We ran r2SCAN+rVV10 on CaF [#129] and found that its solar-weighted absorptance of an optically thick sample is 44 %, its hyperbolic bandwidth is 2.21 eV and its mean ε2 over 800–2500 nm (interband only, no Drude term) is 0.23.
When HfTcCoSn [#216] is calculated with r2SCAN meta-GGA, the solar-weighted absorptance of an optically thick sample is 47 %, the visible transmittance T_vis at a film thickness of 10 nm is 22 % and the mean ε2 over 800–2500 nm (interband only, no Drude term) is 23.
We ran r2SCAN+rVV10 on HgTl2S [R3m] and found that its solar-weighted absorptance of an optically thick sample is 59 %, its visible transmittance T_vis at a film thickness of 10 nm is 26 %, its hyperbolic bandwidth is 0.00 eV and its mean ε2 over 800–2500 nm (interband only, no Drude term) is 1.0.
We ran r2SCAN+U+rVV10 on AgNiF2 [R-3m] and found that its solar-weighted absorptance of an optically thick sample is 44 %, its hyperbolic bandwidth is 2.33 eV and its mean ε2 over 800–2500 nm (interband only, no Drude term) is 1.7.